Calculated properties

## tetragonal LiTa6C6F2 (P-4m2), partner: Cu(111)
r²SCAN results
work of adhesion to Cu(111) by r2SCAN: 0.17 J/m²
wetting ratio with Cu(111) by r2SCAN: 0.05
energy of the interface with Cu(111) by r2SCAN: 2.00 J/m²